Computed values

| crystal | symmetry | theory | result |
|---|---|---|---|
| hafnium(III) nitride | P-62m, #189 | DFT-PBEsol | unit cell volume 74.92 Å³; number of formula units Z 3; volume per atom 12.49 Å³ |
| L21 TaRu$_{2}$Al | - | DFT-r2SCAN | unit-cell volume 232.8 Å³; number of formula units Z 4; volume per atom 14.55 Å³ |
| HfFeSi | P4/nmm | MACE-MPA-0 (machine-learned potential) | volume of the unit cell (Z = 2) 89.82 Å³; volume per atom 14.97 Å³ |
| Cd$_{2}$Ge$_{2}$P$_{3}$As | C2, #5 | DFT-PBEsol | cell volume 365.4 Å³; number of formula units Z 2; volume per atom 22.84 Å³ |
| lithium iron molybdenum oxide Li$_{2}$Fe$_{2}$MoO$_{5}$ | P-1, #2 | r²SCAN+U | conventional cell volume (20 atoms) 194.4 Å³ |
| 4H-zinc monosulfide | - | Stillinger-Weber (force field) | unit cell volume 158.0 Å³; number of formula units Z 4; volume per atom 19.75 Å³ |
| TiSiGeNbO8 | I-4m2 | DFT-r2SCAN | cell volume V (24 atoms) 255.6 Å³ |
| TaSiC$_{2}$ | P6$_{3}$mc, #186 | PET-MAD-S 1.6 (machine-learned potential) | conventional cell volume 98.13 Å³; number of formula units Z 2 |
| Fe$_{3}$CuSbP | Pmc2$_{1}$, #26 | DFT-PBE | unit cell volume (Z = 2) 161.5 Å³ |
| sodium thallium sulfide Na$_{5}$TlS$_{4}$ | P2$_{1}$2$_{1}$2, #18 | DFT-r2SCAN | volume of the conventional unit cell (Z = 2) 494.2 Å³ |
| silver magnesium aluminum telluride AgMg$_{2}$AlTe$_{4}$ | I-42m, #121 | DFT-r2SCAN | volume of the unit cell 516.2 Å³; number of formula units Z 2 |
| Heusler TiCo2Sn | Fm-3m | optB88-vdW | volume of the unit cell 225.5 Å³; number of atoms in the cell 16 |